Calculated properties

Formula; Symmetry; Method; Result
C15 LuRh₂; -; DFT-PBEsol; unit cell volume (24 atoms) 400.3 Å³
ZrTi₂N₃; Immm, #71; DFT-r2SCAN; "unit cell volume 125.0 Å³; number of formula units Z 2"
alpha-PtO₂; P3̄m1, #164; r2SCAN+U; unit cell volume (3 atoms) 36.03 Å³
RuFeP₄; P2/m, #10; rMS-RPBEl; "unit cell volume 81.20 Å³; number of formula units Z 1; volume per atom 13.53 Å³"
Nb₂ZrN₃; P2/m, #10; DFT-PBE; unit cell volume (Z = 2) 136.1 Å³
InAl₃P₃Sb; P3m1, #156; DFT-HSE06; unit cell volume (8 atoms) 190.5 Å³
B2 ZrRu; -; HSE06+D3; "unit cell volume (Z = 1) 32.92 Å³; volume per atom 16.46 Å³"
LiCuF₂; R3̄m, #166; DFT-HSE06; unit cell volume (hexagonal axes, 12 atoms) 132.0 Å³
La₃AlS; Pm3̄m, #221; MACE-MPA-0 (machine-learned potential); "unit cell volume 163.5 Å³; number of atoms in the cell 5"
TlCuSb₂Se₄; R3m, #160; DFT-r2SCAN; "unit cell volume (hexagonal axes, 24 atoms) 633.1 Å³; volume per atom 26.38 Å³"
Ba3TiAl2O9; P-3m1; DFT-PBEsol; "unit cell volume 180.9 Å³; number of atoms in the cell 15"
KRb3AuICl2; Pm; DFT-HSE06; unit cell volume (Z = 1) 328.9 Å³
Ba2Se3S; Pc; MACE-MPA-0+D3(BJ) (machine-learned potential); unit cell volume (12 atoms) 383.8 Å³
Ga₂RuOS₂; Pc, #7; r2SCAN+rVV10; unit cell volume (72 atoms) 1287 Å³
CaZrB4; P6/mmm; DFT-HSE06; "unit cell volume (Z = 1) 66.80 Å³; volume per atom 11.13 Å³"
Bi2SeS3; Cmc21; vdW-DF-cx; "unit cell volume (24 atoms) 587.5 Å³; volume per atom 24.48 Å³"